1. La3BiFe4O12 (Pm): r²SCAN+U volume of the unit cell 243.8 Å³, number of formula units Z 1, volume per atom 12.19 Å³
2. Ta3Pt4Cu (#47): PBEsol volume of the unit cell (8 atoms) 122.7 Å³
3. SnNb2GaSb2 (#115): LDA volume of the unit cell 117.2 Å³, number of atoms in the cell 6
4. SnGe10C3 (#44): PBEsol volume of the unit cell 521.1 Å³, number of formula units Z 2
5. BaTm2Te4 (#62): r2SCAN volume of the unit cell 977.2 Å³, number of formula units Z 4
6. olivine Mg2GeO4: r²SCAN+rVV10 volume of the unit cell (Z = 4) 301.0 Å³
7. Ag5In (#155): r2SCAN volume of the unit cell (hexagonal axes, 18 atoms) 323.7 Å³, volume per atom 17.99 Å³
8. CuAg3Sb4S8 (Pm): r2SCAN volume of the unit cell 368.4 Å³, number of atoms in the cell 16, volume per atom 23.03 Å³
9. BaIn2 (Imma): HISS volume of the unit cell 386.9 Å³, number of atoms in the cell 12
10. Cs5H3F2 (#12): LDA volume of the unit cell 521.1 Å³, number of formula units Z 2
11. hcp Ca: LDA volume of the unit cell (2 atoms) 75.48 Å³
12. KVSe2 (#160): PBE volume of the unit cell (hexagonal axes, 12 atoms) 294.2 Å³